First-principles data

Q: What does r2SCAN give for xifengite (Fe5Si3)?
A: The DOS at the Fermi level is 0.56 per eV per atom.

Task: estimate the r2SCAN result for tetragonal SnRh4Sr2Ge3 in P-4m2.
Answer: DOS at the Fermi level 0.46 per eV per atom

Task: estimate the r2SCAN result for PaC in Fm-3m.
Answer: DOS at the Fermi level 0.77 per eV per atom

Task: estimate the r2SCAN result for Fe5Co6Al in Immm.
Answer: DOS at the Fermi level 0.19 per eV per atom

Task: estimate the r2SCAN result for rhombohedral AlMg3Ba2 in R-3m.
Answer: DOS at the Fermi level 0.83 per eV per atom

Task: estimate the r2SCAN result for tetragonal AlGaAu in P4_2/mmc.
Answer: DOS at the Fermi level 0.29 per eV per atom

Q: What does r²SCAN+U give for Ba2NiOsO6 in P-3m1?
A: The DOS at the Fermi level is 0.53 per eV per atom.

Q: What does r2SCAN give for HfCrFe in Imma?
A: The DOS at the Fermi level is 0.66 per eV per atom.

Q: What does r2SCAN give for orthorhombic RhYH3 in Cmcm?
A: The DOS at the Fermi level is 0.098 per eV per atom.

Task: estimate the r2SCAN result for SrPd3Ag2 in P6/mmm.
Answer: DOS at the Fermi level 0.35 per eV per atom

Task: estimate the r2SCAN result for hexagonal Hg4Na6Rb in P-6m2.
Answer: DOS at the Fermi level 0.44 per eV per atom

Task: estimate the r2SCAN result for orthorhombic Fe4Zr2ScGe4 in Immm.
Answer: DOS at the Fermi level 0.49 per eV per atom

Task: estimate the r2SCAN result for orthorhombic CuCa2Ge3 in Pmm2.
Answer: DOS at the Fermi level 0.27 per eV per atom

Q: What does r2SCAN give for rhombohedral Fe12NdB6 in R-3m?
A: The DOS at the Fermi level is 0.58 per eV per atom.

Q: What does r2SCAN give for monoclinic SnRhCa2Ge in C2/m?
A: The DOS at the Fermi level is 0.38 per eV per atom.

Task: estimate the r²SCAN+rVV10 result for tetragonal Mn2LaBaSe5 in P4/mmm.
Answer: DOS at the Fermi level 0.12 per eV per atom

Task: estimate the r2SCAN result for orthorhombic Sc7Si2Te2 in Imm2.
Answer: DOS at the Fermi level 0.59 per eV per atom

Q: What does r²SCAN+rVV10 give for orthorhombic TiCoTe2 in Cmce?
A: The DOS at the Fermi level is 0.21 per eV per atom.

Task: estimate the r2SCAN result for monoclinic AgMg11La in C2/m.
Answer: DOS at the Fermi level 0.38 per eV per atom

Q: What does r2SCAN give for orthorhombic Cu11Y3 in Immm?
A: The DOS at the Fermi level is 0.49 per eV per atom.

Task: estimate the r2SCAN result for tetragonal Rh2RuScB in P4/mmm.
Answer: DOS at the Fermi level 0.45 per eV per atom

Q: What does r2SCAN give for monoclinic Au3Sr6N in P2_1/c?
A: The DOS at the Fermi level is 0.43 per eV per atom.

Task: estimate the r2SCAN result for La3Ag3Zn in C2/m.
Answer: DOS at the Fermi level 0.87 per eV per atom

Q: What does r2SCAN give for orthorhombic Zn2Cu6Pd in Immm?
A: The DOS at the Fermi level is 0.31 per eV per atom.